r2SCAN meta-GGA gives trigonal In₂GaTe₃ (P-3m1, no. 164) (under biaxial strain of -2% in the (0001) plane) a near-Fermi-level density of states (DOS, window half-width ≈ 0.2 eV) of 0.384 states/eV per atom, a ħω_p (directional average) of 5.683 eV, a free-carrier plasma energy in the ab plane of 5.675 eV, a product of resistivity and electron mean free path, averaged over directions of 14.25 10⁻¹⁶ Ω m², a product of resistivity and electron mean free path in the ab plane of 14.20 10⁻¹⁶ Ω m² and a bulk resistivity × MFP, c direction of 14.36 10⁻¹⁶ Ω m².